{"formula": "CaGaSb", "sg": "#62", "xc": "r2SCAN+rVV10", "single-crystal elastic constant C11 [GPa]": 82.9, "single-crystal elastic constant C12 [GPa]": 21.0, "single-crystal elastic constant C13 [GPa]": 32.5, "single-crystal elastic constant C22 [GPa]": 81.6, "single-crystal elastic constant C23 [GPa]": 26.6, "single-crystal elastic constant C33 [GPa]": 73.1}